First-principles data

compound, theory, shortest interatomic distance across the interface [Å], dipole potential step across the interface [eV]
HgIn(11-20) (R-3m)/CdS(100) (F-43m) interface, r2SCAN+rVV10, 2.59, -0.24
R-3m Bi(01-15) on Fm-3m BaS(100), r2SCAN+rVV10, 3.16, 0.732